Crystal  Space group  Theory  Remark  Result
Ba4SbBr5  C2/m  PET-OMAD-S (machine-learned potential)  -  unit cell volume (Z = 2) 781.3 Å³
rock-salt HfN  Fm-3m  GGA-PBE  -  unit cell volume (8 atoms) 93.23 Å³
monoclinic CuAlTeS  Cc  r²SCAN  -  unit cell volume 359.4 Å³; number of atoms in the cell 16
tetragonal KGaGeS4  I-4  r²SCAN  -  unit cell volume (Z = 2) 363.1 Å³; volume per atom 25.94 Å³
tetragonal Sc5MnPd4  P4/mmm  SevenNet-l3i5 (machine-learned potential)  -  unit cell volume 178.8 Å³; number of formula units Z 1
monoclinic GaWCl6  P2_1/m  r2SCAN+U+rVV10  -  unit cell volume (Z = 2) 444.0 Å³
monoclinic VP2O7  C2  r2SCAN+U  -  unit cell volume (Z = 2) 222.8 Å³
In6AlP7  I-4m2  GGA-PBEsol  -  unit cell volume (Z = 2) 689.0 Å³; volume per atom 24.61 Å³
Cd3S2Se  P-3m1  LDA  -  unit cell volume 118.8 Å³; number of atoms in the cell 6; volume per atom 19.80 Å³
tetragonal FeRhPt2  P4/mmm  r²SCAN  -  unit cell volume 57.16 Å³; number of formula units Z 1
orthorhombic ErCoB2  Pnma  r²SCAN  -  unit cell volume 177.8 Å³; number of formula units Z 4; volume per atom 11.11 Å³
perovskite KCoF3  Pm-3m  LDA  not the ground state  unit cell volume 61.63 Å³; number of formula units Z 1
Nb3SbS6  Cm  r²SCAN  -  unit cell volume (20 atoms) 407.6 Å³
fluorite-type HgF2  -  GGA-PBEsol  -  unit cell volume (Z = 4) 170.7 Å³
Ru2GaAl  P4/mmm  SG4  -  unit cell volume (4 atoms) 53.08 Å³
LaYNiCu  Amm2  r²SCAN  -  unit cell volume (Z = 2) 178.6 Å³
orthorhombic Ga3AlP2Sb2  Amm2  PET-OMat-S (machine-learned potential)  -  unit cell volume 403.6 Å³; number of formula units Z 2
cubic LiMgZrRh  F-43m  r²SCAN  -  unit cell volume 268.3 Å³; number of formula units Z 4
monoclinic CaMg2Hg3O6  C2/m  r²SCAN  -  unit cell volume 348.3 Å³; number of atoms in the cell 24; volume per atom 14.51 Å³
tetragonal Li2MgSiS4  I-4  PET-MAD-S 1.6 (machine-learned potential)  -  unit cell volume 324.3 Å³; number of atoms in the cell 16
monoclinic ZnV2O6  C2/c  r2SCAN+U  -  unit cell volume (Z = 4) 547.9 Å³
rhombohedral KCuC2N2  R-3m  GGA-PBEsol  doubtful: two programs disagree under PBEsol  unit cell volume (hexagonal axes, 18 atoms) 399.4 Å³
orthorhombic Sc3Ti2GeSi2  Cmcm  GGA-PBE  -  unit cell volume (Z = 4) 580.8 Å³; volume per atom 18.15 Å³
Sn3Ge2  R3m  HSE  -  unit cell volume (hexagonal axes) 900.5 Å³; number of formula units Z 6
trigonal Hf3SSe3Te2  P3m1  rev-vdW-DF2  -  unit cell volume 233.9 Å³; number of formula units Z 1
tetragonal YZnGa3  I4mm  AM05  -  unit cell volume (10 atoms) 181.6 Å³; volume per atom 18.16 Å³
orthorhombic CoFeCTe  Pmn2_1  GGA-PBEsol  -  unit cell volume (Z = 2) 105.6 Å³; volume per atom 13.20 Å³
trigonal CdZn7S7Se  P3m1  PET-OMAD-S (machine-learned potential)  -  unit cell volume 323.3 Å³; number of formula units Z 1; volume per atom 20.21 Å³
cubic MnS  Fm-3m  PBE+D2  not the ground state  unit cell volume (8 atoms) 124.8 Å³
orthorhombic Sr2Co2CuO5  Amm2  r²SCAN  -  unit cell volume (20 atoms) 263.7 Å³; volume per atom 13.19 Å³
tetragonal AuAlS2  I-42d  PET-OMat-S+D3(BJ) (machine-learned potential)  -  unit cell volume 328.7 Å³; number of formula units Z 4
PtIn2  Fm-3m  PET-OMat-S (machine-learned potential)  -  unit cell volume (12 atoms) 270.5 Å³